Simulation summary

r2SCAN meta-GGA predicts that LaAu3In2 (space group P63/mmc) has an average interband ε_2 from 800 to 2500 nm of 51.2, a mean absorption cross section per unit volume of a small sphere in water at wavelengths from 700 to 1350 nm of 3.2 μm² per μm³ and a mean absorption cross section per unit volume of a small sphere in water at wavelengths from 400 to 700 nm of 13.5 μm² per μm³. r2SCAN meta-GGA gives Zr3S4 (space group Cmmm) an average interband ε_2 from 800 to 2500 nm of 20.4, a mean absorption cross section per unit volume of a small sphere in water at wavelengths from 700 to 1350 nm of 5.3 μm² per μm³ and a mean absorption cross section per unit volume of a small sphere in water at wavelengths from 400 to 700 nm of 40.3 μm² per μm³.